Calculated properties

DFT (PBEsol) run on In2TeMoO8 (space group Cmmm) finished: volume of the conventional unit cell (24 atoms) = 301.0 Å³
DFT (PBEsol) run on HgMg4S2Te3 (space group #160) finished: unit cell volume (hexagonal axes, 30 atoms) = 869.6 Å³, volume per atom = 28.99 Å³
MACE-MPA-0 (machine-learned potential) run on barium zinc oxysulfide (BaZnOS) (space group #63) finished: volume of the unit cell (16 atoms) = 323.8 Å³
DFT (PBEsol) run on Be4IrGa (space group #216) finished: volume of the conventional unit cell = 227.2 Å³, number of formula units Z = 4, volume per atom = 9.468 Å³
r2SCAN meta-GGA run on Cs2Hg2Br2I3Cl (space group #6) finished: unit cell volume (10 atoms) = 454.0 Å³
DFT (PBEsol) run on Ru9Pt (space group #187) finished: cell volume = 134.8 Å³, number of atoms in the cell = 10, volume per atom = 13.48 Å³
r2SCAN+U+rVV10 run on CsMn3O6 (space group #12) finished: conventional cell volume (Z = 2) = 304.6 Å³
rev-vdW-DF2 run on HfMoCN (space group #156) finished: cell volume V = 43.50 Å³, number of atoms in the cell = 4
r2SCAN+rVV10 run on BaAc2GeSe2 (space group P-3m1) finished: unit cell volume (6 atoms) = 205.9 Å³
DFT (PBEsol) run on CdZnSSe (space group P3m1) finished: conventional cell volume = 188.3 Å³, number of formula units Z = 2
HSE06 hybrid DFT run on RaAu2F6 (space group #71) finished: conventional cell volume (18 atoms) = 336.6 Å³
PET-OMat-S (machine-learned potential) run on Ti2Ta2N3 (space group Fmmm) finished: unit-cell volume (28 atoms) = 318.3 Å³
r2SCAN meta-GGA run on Zn2AlO2N (space group Cmc21) finished: unit cell volume (Z = 4) = 270.5 Å³, volume per atom = 11.27 Å³
SevenNet-0 (machine-learned potential) run on PtNi3 (space group #12) finished: volume of the conventional unit cell = 194.0 Å³, number of atoms in the cell = 16
r2SCAN meta-GGA run on AgMoO2(AsO4) (space group #2) finished: unit cell volume = 239.9 Å³, number of atoms in the cell = 18
DFT (PBEsol) run on BaAlSnH (space group P3m1) finished: unit cell volume (Z = 1) = 93.86 Å³, volume per atom = 23.47 Å³
DFT (PBEsol) run on Na2In3Sn2B4N4 (space group #187) finished: unit cell volume (15 atoms) = 297.8 Å³
DFT-LDA run on TiWN2 (space group #187) finished: conventional cell volume (Z = 1) = 38.12 Å³
DFT-LDA run on cubic perovskite BaNbO3 finished: volume of the unit cell = 67.95 Å³, number of atoms in the cell = 5, volume per atom = 13.59 Å³
r2SCAN+rVV10 run on CaBi5 (space group #65) finished: unit cell volume = 370.0 Å³, number of atoms in the cell = 12
PET-OMat-S (machine-learned potential) run on BaNCTeCl (space group #11) finished: unit cell volume = 282.2 Å³, number of formula units Z = 2
DFT-LDA run on TiW5 (space group #164) finished: unit cell volume = 91.42 Å³, number of atoms in the cell = 6, volume per atom = 15.24 Å³
PET-OMat-S (machine-learned potential) run on CuCoSn4 (space group #97) finished: conventional cell volume (12 atoms) = 238.3 Å³
r2SCAN meta-GGA run on Co5Ni3Pt7 (space group Cmmm) finished: cell volume = 790.2 Å³, number of formula units Z = 4
r2SCAN meta-GGA run on Heusler Ru2TaGa finished: cell volume V (Z = 4) = 232.6 Å³
DFT (PBEsol) run on Y2B3C (space group Imm2) finished: unit cell volume (12 atoms) = 132.6 Å³
r2SCAN meta-GGA run on Sb3AsO6 (space group #2) finished: volume of the conventional unit cell = 356.0 Å³, number of formula units Z = 2, volume per atom = 17.80 Å³
r2SCAN meta-GGA run on Na2Cr3Hf4Si3O24 (space group #5) finished: cell volume = 1114 Å³, number of formula units Z = 2, volume per atom = 15.47 Å³
r2SCAN meta-GGA run on MoSi2-type AlAu2 (space group I4/mmm) finished: cell volume = 98.17 Å³, number of atoms in the cell = 6, volume per atom = 16.36 Å³
MACE-MPA-0 (machine-learned potential) run on chromium orthoniobate (CrNbO4) (space group #109) finished: unit cell volume = 272.8 Å³, number of atoms in the cell = 24, volume per atom = 11.37 Å³
PET-OMat-S (machine-learned potential) run on ZrTiGe2Si2 (space group C2) finished: cell volume V = 197.5 Å³, number of formula units Z = 2
MS2 run on niobium iron antimonide (NbFeSb) (space group #216) finished: conventional cell volume (12 atoms) = 204.4 Å³